Calculated properties

Task: estimate the PBEsol result for CaPdTe (F-43m).
Answer: lowest optical phonon at the zone centre (negative if imaginary) 110.6 cm⁻¹

Q: What does Boltzmann equation in r2SCAN give for Ag3AsS4 (silver thioarsenate) (Pmn2_1)?
A: The mean width of the phonons, as a share of their frequency, at 300 K by the Boltzmann equation in r2SCAN is 13.43 %.

Task: estimate the PET-OMAD-S (machine-learned potential) result for LiSrBi (P4/nmm).
Answer: bulk modulus 31 GPa

Task: estimate the r2SCAN + spin-orbit coupling result for electrons in BaNb2O6 (Pbam).
Answer: Seebeck coefficient at 300 K (doping 1e+18 per cm³) -564 μV/K, Seebeck coefficient at 300 K (doping 1e+19 per cm³) -367 μV/K, Seebeck coefficient at 300 K (doping 1e+20 per cm³) -184 μV/K and Seebeck coefficient at 300 K (doping 1e+21 per cm³) -71 μV/K

Q: What does r2SCAN+rVV10 give for Y2Ag3Sb3 (R3c)?
A: The net magnetic moment is 0.0 μB per atom.

Q: What does r2SCAN+rVV10 give for Cu2MnAlTe4 (I-42m)?
A: The log moment slope with log volume is 0.48 and the hydrostatic bulk modulus is 54.7 GPa.

Task: estimate the r2SCAN+rVV10 result for BaCdSn2F8 (P2/m).
Answer: hole density of states mass 4.7 m_e, effective density of valence states at 300 K 2.5e+20 per cm³ and distance to the next valence band 1.10 eV

Q: What does r2SCAN0 give for Rb2PdSSe (Imm2)?
A: The calculated band gap is 2.9 eV.